Task: estimate the AMSET without the carriers' screening of phonons (r2SCAN's bands fitted to HSE06's, with spin-orbit coupling) result for LuWB4 (Pbam) (temperature: 600, bands: hse06, carriers: holes, doping: 19).
Answer: Seebeck coefficient calculated with AMSET at 600 K and a hole concentration of 10¹⁹ cm⁻³ 370 μV/K, AMSET-calculated p-type power factor maximized over carrier concentration at 600 K 79.0 μW/(cm K²), AMSET best-axis power factor S²σ at optimal hole doping at 600 K 200.8 μW/(cm K²), best-to-worst-axis S²σ ratio at 600 K from AMSET, at the hole concentration that maximises the best-axis S²σ 25.2 and figure of merit zT at 600 K and optimal hole doping, using an assumed value of κ_l 2.08

Q: What does AMSET without the carriers' screening of phonons (r2SCAN's bands fitted to HSE06's, with spin-orbit coupling) give for YSc2Au3Sb4 (I-42d) (temperature: 600, bands: hse06, carriers: holes, doping: 19)?
A: The Seebeck coefficient calculated with AMSET at 600 K and a hole concentration of 10¹⁹ cm⁻³ is 545 μV/K, the AMSET-calculated p-type power factor maximized over carrier concentration at 600 K is 53.5 μW/(cm K²), the AMSET best-axis power factor S²σ at optimal hole doping at 600 K is 55.1 μW/(cm K²), the best-to-worst-axis S²σ ratio at 600 K from AMSET, at the hole concentration that maximises the best-axis S²σ is 1.1 and the figure of merit zT at 600 K and optimal hole doping, using an assumed value of κ_l is 1.81.